Simulation summary

LiVF$_3$ in P6$_3$22 by r²SCAN+U → formation energy -3.1 eV per atom
SiH3I in P21/c by r²SCAN+D4 → density 2.67 g/cm³